Calculated properties

Formula & Symmetry & Functional & Result \\
\hline
MnFe2PdNi2 & P4mm & r²SCAN & cell volume V (Z = 1) 74.55 Å³ \\
Hf5Ni3 & P4/mmm & r²SCAN & cell volume V (Z = 1) 137.9 Å³; volume per atom 17.23 Å³ \\